CaMg$_{2}$F$_{6}$ (space group C2/m, #12)
functional: r2SCAN
max. phonon frequency: 623 1/cm
highest zone-centre LO frequency: 623 1/cm
arithmetic mean of the phonon frequencies: 298 1/cm
Debye temperature from the mean phonon frequency: 571 K
largest phonon band gap: 0 1/cm
ZPE: 55.4 meV/atom